DFT results

| Compound | Symmetry | Functional | Result |
|---|---|---|---|
| PtTaSi | Pnma, No. 62 | r²SCAN | unit cell volume 181.3 Å³; number of atoms in the cell 12 |
| Nb4N5 | I4/m | r²SCAN | unit cell volume 202.5 Å³; number of formula units Z 2; volume per atom 11.25 Å³ |